Simulation summary

Task: estimate the r2SCAN+rVV10 result for Ti–Ta–Pb–O glass (21.7 at.% Ti, 9.1 at.% Ta, 1.6 at.% Pb and 67.6 at.% O) (remark: a learned potential made the glass).
Answer: harmonic cV at 500 K 0.537 J/(g K) and harmonic cV at 600 K 0.557 J/(g K)

Task: estimate the r2SCAN+rVV10 result for GeAsTeSe glass (atomic ratio Ge:As:Te:Se = 21:18:47:14) (remark: a learned potential made the glass).
Answer: harmonic cV at 500 K 0.246 J/(g K) and harmonic cV at 600 K 0.248 J/(g K)